| formula | space group | system | functional | result |
|---|---|---|---|---|
| WRh3 | #194 | - | Eliashberg theory (on r2SCAN's linear response, with PBEsol's spin-orbit correction) | electronic heat capacity coefficient calculated with r2SCAN, after any correction for spin-orbit interaction 10.36 mJ/(mol K²); anisotropic Eliashberg Tc with the r2SCAN functional (incl. SOC correction, if any) 0.6 K; electron-phonon mass enhancement parameter λ 0.41; T_c from the isotropic Eliashberg equations using r2SCAN with any SOC correction applied 0.5 K; intrinsic London penetration depth from r²SCAN, with any correction for spin-orbit coupling 53 nm; ξ_0 (clean limit, r2SCAN + any SOC correction) 756 nm |
| CaMn(PO4)2 | #12 | - | r2SCAN+U | ΔE_f -2.59 eV per atom |
| Ca3BiP | #10 | - | r2SCAN+rVV10 | Fermi-level density of states 0.014 per eV per atom |
| Na2InAlSn4 | P21 | temperature: 300 | r2SCAN+rVV10 | r2SCAN BTE lattice thermal conductivity along c at 300 K 1.17 W m-1 K-1 |
| Ga6PAs5 | #5 | (100)-oriented surface, 6.0 Å thick | DFT (LDA) | surface EA 4.87 eV |
| Li13Sn5 | #164 | (10-10)-oriented surface, outermost layer Li4Sn2, subsurface Li5Sn | DFT-r2SCAN | work function Φ 3.48 eV |
| Ba2CaIn2P4 | #12 | - | DFT-HSE06 | theoretical E_g (direct) 1.15 eV; theoretical E_g (with SOC) 1.14 eV |
| Ba2AlSbO6 | #225 | - | DFT-r2SCAN | Ba RMS displacement per axis at 298 K 0.063 angstrom; Al RMS displacement per axis at 298 K 0.067 angstrom; Sb RMS displacement per axis at 298 K 0.048 angstrom; O RMS displacement per axis at 298 K 0.073 angstrom |